Computed values

Q: What does DFT (r2SCAN) give for the TbFe2Si2(001) surface in I4/mmm (terminated by a half-occupied layer of Tb over Si) (remark: 4f moments left out)?
A: The moment within spheres of topmost atoms (Fe) is 2.56 μB.

Q: What does DFT (PBEsol) give for Cd2HgZn3Te6 in P3m1?
A: The calculated band gap is 0.39 eV.

Q: What does DFT (r2SCAN) give for KHgZnF6 in P-31c?
A: The sizes of spin moments (with spin-orbit coupling, Hg) is 0.25 μB and the net spin moment (with spin-orbit coupling) is 0.98 μB per formula unit.

Q: What does DFT (r2SCAN) give for CuSbTe2 (copper antimony ditelluride) in R-3m?
A: The energy of formation is 0.12 eV per atom.

Task: estimate the HSE06 + SOC result for electron carriers in AgSnF5 in C2/c.
Answer: Seebeck coefficient at 900 K (doping 1e+18 per cm³) -555 μV/K, Seebeck coefficient at 900 K (doping 1e+19 per cm³) -358 μV/K and Seebeck coefficient at 900 K (doping 1e+20 per cm³) -172 μV/K

Task: estimate the hybrid DFT (HSE06) result for the YCuS2(100) surface in Pnma (terminated by S over Y, from the bulk band edges).
Answer: surface electron affinity 3.56 eV

Task: estimate the DFT (LDA) result for MgHg2ZnTe4 in P-4m2 (on the lattice of CdHg2ZnTe4).
Answer: calculated smallest direct gap 0.294 eV

Task: estimate the r²SCAN+U result for SCGO (SrGa3Cr9O19).
Answer: nearest neighbours (Ga–O) 1.83 Å, nearest neighbours (Cr–O) 1.91 Å and nearest neighbours (Sr–O) 2.76 Å

Task: estimate the r²SCAN+rVV10 result for CuHgPCl in C2/m.
Answer: volume 23.6 Å³ per atom

Q: What does hybrid DFT (HSE06) give for the point defect Ge_Sb in CaZnSbH in R-3m (1 out of 8)?
A: The calculated widest gap near the Fermi level is 0.821 eV and the calculated gap between filled and empty levels is 0.000 eV.

Task: estimate the DFT (r2SCAN) result for MgHf4InN2 in P-6m2.
Answer: field gradient Vzz (Mg) -2.14 ×10²¹ V/m², field gradient's asymmetry (Mg) 0.00, quadrupole coupling size (Mg) 10.3 MHz, highest NQR line (Mg) 3.08 MHz, field gradient Vzz (In) -22.5 ×10²¹ V/m² and field gradient's asymmetry (In) 0.00

Q: What does DFT (r2SCAN) give for Ca2ZnAsP in P21/m?
A: The elastic constant (C44) is 24.6 GPa, the elastic constant (C55) is 35.9 GPa, the elastic constant (C66) is 31.6 GPa, the elastic constant (C15) is 2.9 GPa, the elastic constant (C25) is -2.5 GPa and the elastic constant (C35) is -1.5 GPa.

Task: estimate the r²SCAN+rVV10 result for RbHf2Br9 in P2/c.
Answer: nearest neighbours (Hf–Br) 2.49 Å and nearest neighbours (Rb–Br) 3.65 Å

Q: What does DFT (r2SCAN) give for NaCa2NSe in P4/mmm?
A: The density is 3.155 g/cm³, the mean distance to the nearest neighbour is 2.523 Å and the mean distance from Na to its 2 nearest neighbours is 2.283 Å.

Q: What does HSE06 + SOC give for holes in SrAu2O4 in I41/a?
A: The Seebeck coefficient at 600 K (doping 1e+18 per cm³) is 820 μV/K, the Seebeck coefficient at 600 K (doping 1e+19 per cm³) is 622 μV/K, the Seebeck coefficient at 600 K (doping 1e+20 per cm³) is 425 μV/K and the Seebeck coefficient at 600 K (doping 1e+21 per cm³) is 240 μV/K.

Q: What does DFT (r2SCAN) give for C16H18NO3P in P-1?
A: The r2SCAN gap without the coupling is 4.37 eV.

Q: What does DFT (PBEsol) give for RuNi5Sn2 in I4/mmm?
A: The energy of formation is -0.10 eV per atom.

Q: What does DD-RSH-CAM with spin-orbit coupling give for perovskite LaZrO2N?
A: The calculated excess of the least direct gap over the band gap by DD-RSH-CAM is 0.00 eV.

Task: estimate the DFT (r2SCAN) result for the Mg2Ni3Pt(11-26) surface in R-3m.
Answer: surface energy 1.82 J/m²

Q: What does r²SCAN+rVV10 give for NaAgCl4 in P21/c?
A: The density is 3.14 g/cm³, the energy above competing phases is 16 meV/atom and the cohesive energy is 2.60 eV/atom.

Task: estimate the hybrid DFT (HSE06) result for NiF3 (nickel trifluoride) in C2.
Answer: sizes of the largest moments within atomic spheres (Ni) 2.22 μB and sizes of the largest moments within atomic spheres (F) 0.11 μB

Task: estimate the r²SCAN+rVV10 result for Cs3Sn2Br7 in I4/mmm.
Answer: energy of formation -1.47 eV per atom

Q: What does r²SCAN+rVV10 with HSE06 band edges give for the point defect Rb_Y in Rb2YScTe4 in P2/m (remark: further charges may be stable)?
A: The unpaired electrons (charge -1) is 1 and the unpaired electrons (charge -2) is 0.00.

Task: estimate the r²SCAN+rVV10 result for Cs2OsO2Br4 in I4/mmm.
Answer: mean Bader charge (Cs) 0.86 e, mean Bader charge (Os) 1.91 e, mean Bader charge (O) -0.82 e and mean Bader charge (Br) -0.50 e